Computed values

## CsCdP (P6_3/mmc)
HSE06 results
calculated Eg: 0.97 eV

## Rb3K2AgBr6 (C2/m)
HSE06 results
calculated Eg: 4.36 eV

## Be2Ge2As3P (C2)
GW (G₀W₀@r2SCAN) results
calculated Eg: 1.53 eV

## RuAsTe (P2_1/c)
GW (G₀W₀@r2SCAN) results
calculated Eg: 1.36 eV